DFT (LDA) predicts that HfS₈VZr₂ (No. 156) (remark: another spin order may be lower) has a total spin moment of 1.00 μB/formula unit.
PW91 predicts that Cu₂NiRu (No. 139) (remark: another spin order may be lower) has a magnetic moment of 1.81 μB/formula unit.
DFT (r2SCAN) predicts that Ag₂ORb₆S (No. 225) has a magnetic moment of 0.00 μB/formula unit.
r²SCAN+rVV10 gives Cd3SnP2S2 (Pmc21) a M_tot of 0.00 μB per formula unit.
DFT (r2SCAN) gives KBa2AlO4 (Pnma) a magnetic moment per formula unit of 0.00 μB.
PBE+U predicts that Al₉EuFe₃ (No. 12) (remark: another spin order may be lower) has a total magnetic moment per formula unit of 3.59 μB.
DFT (r2SCAN) predicts that CsF₇Ni₂Rb₂ (No. 139) has a total spin moment per formula unit of 0.00 μB.
DFT-PBEsol gives disodium molybdate (No. 63) a magnetic moment of 0.00 μB/formula unit.
DFT (r2SCAN) predicts that La₅Mn₅O₁₆ (No. 1) has a magnetic moment of 18.00 μB/formula unit.
r²SCAN+rVV10 gives Bi₅Ga₃ (No. 12) a net moment per formula unit of 0.00 μB.
DFT (r2SCAN) gives AsNiSc₂ (No. 225) a total magnetic moment of 0.30 μB/formula unit.
DFT (r2SCAN) gives BBeIr₂Sr (No. 123) a M_tot per f.u. of 0.00 μB.
r²SCAN+U gives Cu₃O₆Y (No. 88) a net magnetic moment of 0.00 μB per formula unit.
DFT-PBE predicts that Ni₃Ta₄Ti (No. 140) has a magnetic moment per formula unit of 0.00 μB.
r²SCAN+U gives AlNb₄O₁₆V₃ (No. 25) a magnetic moment of 0.00 μB per formula unit.
HSEsol predicts that Cl₆Cs₂InSb (No. 225) has a magnetic moment of 0.00 μB per formula unit.
r²SCAN+U gives MnO₈Sn₂Sr₂ (No. 12) a net moment per formula unit of 0.00 μB.
DFT (r2SCAN) gives N₄TaZr₄ (No. 87) a total magnetic moment of 0.00 μB per formula unit.
TPSS predicts that Co₃Cu (No. 194) has a magnetic moment of 5.16 μB per formula unit.
r²SCAN+rVV10 gives spinel CuS₄V₂ a total spin moment of 3.00 μB/formula unit.
DFT (r2SCAN) predicts that Co3ZnN (Pm-3m) has a net moment of 3.56 μB/formula unit.
DFT (r2SCAN) gives VMoC (Pca21) a net magnetic moment of 0.00 μB/formula unit.
DFT (r2SCAN) gives O₅SrZn₄ (No. 156) a net moment of 0.00 μB/formula unit.
DFT (r2SCAN) gives CoCu₃Pd₆ (No. 11) a net moment of 0.00 μB/formula unit.